{"formula": "RbSc(SO4)2", "sg": "P-3m1", "xc": "HSE06", "theoretical minimum direct band gap [eV]": 6.22, "theoretical E_gap with SO coupling [eV]": 6.17}
{"formula": "Na2CuSe2", "sg": "Cmc21", "xc": "r²SCAN", "interband part of Im ε(ω) at a photon energy of 3 eV": 0.49, "interband part of Im ε(ω) at a photon energy of 5 eV": 4.5}
{"formula": "SnPb₃Te₄", "sg": "R-3m, No. 166", "xc": "r²SCAN+rVV10", "theoretical density [g/cm^3]": 7.73, "decomposition energy ΔEd (compound minus competing phases) [meV per atom]": 3, "crystal binding energy relative to isolated atoms [eV atom⁻¹]": 3.28}
{"formula": "CdSrRb₂Br₆", "sg": "P2₁/c, No. 14", "xc": "HSE06", "theoretical VBM–CBM gap [eV]": 4.68}
{"formula": "rock-salt SnP", "xc": "r²SCAN", "remark": "doubtful", "density of states N(E) averaged over approximately EF ± 0.4 eV [states/eV per atom]": 0.332}
{"formula": "La6Co13Sn", "sg": "I4/mcm", "xc": "r²SCAN", "volume magnetization μ0M [T]": 0.64, "spin polarization of the density of states at the Fermi level [%]": -31}
{"formula": "AlGaCoO₄", "sg": "P4₁, No. 76", "xc": "r²SCAN+U", "E_hull [meV per atom]": 6, "theoretical density [g/cm^3]": 5.32}
{"formula": "WBa₃O₆", "sg": "Fm-3m, No. 225", "xc": "HSE06@PBE", "theoretical Eg^dir [eV]": 4.446}
{"formula": "Ru3Se5F2", "sg": "Pca21", "xc": "r²SCAN+rVV10", "cell volume per atom [Å³/atom]": 16.7}
{"formula": "Tl2Pu2TiS6", "sg": "C2/m", "xc": "r²SCAN+rVV10", "effective electron mass in the b direction [m0]": 0.77, "effective mass of electrons at an angle of 5° to the crystallographic a axis [m0]": 2.0, "electron effective mass at 5° from c* [m0]": 21}
{"formula": "VPaLiS₄", "sg": "Imma, No. 74", "xc": "r²SCAN", "average spin moment per V atom including induced moments [μ_B]": 3}
{"formula": "Zn₄RbP₃", "sg": "P4/mmm, No. 123", "case": "at T = 300 K", "xc": "r²SCAN", "phonon thermal conductivity [W m-1 K-1]": 2.0, "lattice contribution to thermal conductivity in the isotopically pure limit [W m-1 K-1]": 2.1, "phonon thermal conductivity for a grain size of 100 nm [W m-1 K-1]": 1.6, "lattice thermal diffusivity (D_lat) [mm²/s]": 1.1, "volumetric heat capacity at constant volume [MJ/(m³ K)]": 1.88, "heat-capacity-weighted anharmonic linewidth (% of frequency)": 5.0}
{"formula": "LaInO₃(100)/BaSnO₃(110) interface", "xc": "r²SCAN+rVV10", "interface separation work (W_sep) [J/m2]": 2.89, "smallest atom-to-atom distance between the two slabs [Å]": 2.07, "interface dipole [eV]": -0.25}
{"formula": "Ni2In-type SrH₂", "xc": "HSE06", "theoretical minimum direct band gap [eV]": 3.97, "theoretical E_gap with SO coupling [eV]": 2.16}
{"formula": "WNb₄Si₃", "sg": "I4/mcm, No. 140", "xc": "r²SCAN", "shear modulus [GPa]": 130, "Young's modulus of elasticity [GPa]": 326}
{"formula": "Pt₄Ru₄Mo₄W₃Ta", "sg": "Immm, No. 71", "xc": "PBEsol", "bulk modulus B [GPa]": 312}
{"formula": "Au2AsP2", "sg": "C2/m", "xc": "HSE06 with spin–orbit coupling", "300 K intrinsic carrier concentration [cm^-3]": 4.5e+18, "600 K intrinsic carrier concentration [cm^-3]": 1.2e+19, "900 K intrinsic carrier concentration [cm^-3]": 2.4e+19}
{"formula": "PrLaCs₂S₄", "sg": "P2/m, No. 10", "xc": "r²SCAN+rVV10", "remark": "4f levels left out", "E_hull [meV per atom]": 2, "theoretical density [g/cm^3]": 4.39}
{"formula": "GaCdPS", "sg": "R3m, No. 160", "xc": "r²SCAN with spin–orbit coupling", "a-axis electrical conductivity per relaxation time σ/τ of the undoped material at 900 K [×10¹⁸ per Ω m s]": 0.00017, "undoped electrical conductivity over relaxation time along the c axis at 900 K [×10¹⁸ per Ω m s]": 0.00012}
{"formula": "Cd₂SrF₆", "sg": "C2/m, No. 12", "xc": "PBEsol+D3(BJ)", "remark": "doubtful: it includes the strain energy of another functional's geometry", "formation energy per atom [eV atom⁻¹]": -2.68}
{"formula": "MnIrS3", "sg": "R-3", "case": "at 300 K", "xc": "r²SCAN", "remark": "metallic, and in good metals electrons carry most of the heat; the lattice part leaves out scattering by electrons, so may be too high", "phonon thermal conductivity [W m-1 K-1]": 6.8, "lattice contribution to thermal conductivity in the isotopically pure limit [W m-1 K-1]": 6.9, "phonon thermal conductivity for a grain size of 100 nm [W m-1 K-1]": 3.6, "lattice thermal diffusivity (D_lat) [mm²/s]": 3.2, "volumetric heat capacity at constant volume [MJ/(m³ K)]": 2.12, "heat-capacity-weighted anharmonic linewidth (% of frequency)": 1.2}
{"formula": "Ag2GaGeTe4", "sg": "I-4", "case": "neutral Ge-on-Ag antisite (site 1 of 2), 32-atom cell, from the pure elements", "xc": "PBEsol", "formation enthalpy [eV]": 1.15}
{"formula": "CuAuGa4", "sg": "P4/mmm", "xc": "r²SCAN", "energy width ΔE of the hyperbolic window [eV]": 0.00, "average interband dielectric loss factor ε″ over the 800–2500 nm band": 45}
{"formula": "Zn₇Ta₆(11-20) slab", "sg": "R-3m, No. 166", "xc": "r²SCAN", "surface energy γ [J/m2]": 2.36}
{"formula": "RuFeNi₂O₆", "sg": "R3, No. 146", "xc": "r²SCAN+U", "maximum local moment m_max [μ_B]": 3.90, "volume magnetization μ0M [T]": 0.46, "ferromagnetic stabilization energy relative to the lowest competing magnetic order [meV per magnetic atom]": -170}
{"formula": "Mn₅Sr₆O₁₅", "sg": "R32, No. 155", "case": "at T = 300 K", "xc": "r²SCAN+U", "phonon thermal conductivity along the a axis [W m-1 K-1]": 1.4, "lattice thermal conductivity κl in the b direction [W m-1 K-1]": 1.4, "c-axis phonon thermal conductivity kph [W m-1 K-1]": 3.3}
{"formula": "Pb₀.₄₉₁Ca₀.₅₀₉S", "sg": "Fm-3m, No. 225", "case": "statistically disordered mixed crystal", "xc": "r²SCAN+rVV10", "E_mix [meV per atom]": 18.6, "Ω (regular solution model) [eV per shared site]": 0.149, "theoretical density [g/cm^3]": 5.20, "excess volume over the linear Vegard interpolation between end members [%]": 0.7}
{"formula": "double perovskite BiYSr₂O₆", "xc": "r²SCAN", "bulk/shear modulus ratio": 1.90, "longitudinal speed of sound [km/s]": 5.90, "sound velocity vT (shear mode) [km/s]": 3.28, "average sound velocity [km/s]": 3.65, "ΘD [K]": 443, "minimal lattice thermal conductivity (k_min) [W m-1 K-1]": 1.1}
{"formula": "WO₂F₂", "sg": "Cmcm, No. 63", "xc": "HSE06", "theoretical VBM–CBM gap [eV]": 4.23}
{"formula": "a-Te-Ge-Se (40 at.% Ge and 15 at.% Se, balance Te)", "xc": "r²SCAN+rVV10", "remark": "a learned potential made the glass; this method failed its lab check; its conductivities tend to be low", "κ at room temperature in the Allen-Feldman model [W m-1 K-1]": 0.148, "thermal diffusivity (300 K) [mm²/s]": 0.116}
{"formula": "CuPtTi₂", "sg": "I4/mmm, No. 139", "xc": "r²SCAN", "Bader partial charge averaged over Ti sites [e]": 1.27, "Bader partial charge averaged over Pt sites [e]": -1.91, "Bader partial charge averaged over Cu sites [e]": -0.62}
{"formula": "Cu₂Mg₂Sr₃As₄", "sg": "P-3m1, No. 164", "case": "iron replacing magnesium", "xc": "r²SCAN with HSE06 band edges", "acceptor ionization energy (-/0) [eV]": 0.55, "trap depth Ec − Et (-/0) [eV]": 0.44}